DFT results

DFT-HSE06 run on La2Rh3Bi5 [Cmc21] finished: calculated electronic band gap = 0.00 eV
DFT-r2SCAN run on Ti₆Fe₅Pt [Cmmm] finished: total magnetic moment per atom = 0.22 μB per atom
r2SCAN+rVV10 run on C15 PrMg₂(100) deposited on rock-salt KF(100) finished: closest atomic contact across the interface = 2.01 Å, interface dipole (ID) = 2.82 eV
DFT-r2SCAN run on TiTa₈W₂ [C2/m] finished: EFG Vzz (Ti) = -0.39 ×10²¹ V/m², EFG asymmetry parameter η at the Ti site = 0.70, Ti NQCC (absolute value) = 2.30 MHz, highest Ti NQR frequency = 0.468 MHz, EFG Vzz (W) = -2.77 ×10²¹ V/m², EFG asymmetry parameter η at the W site = 0.04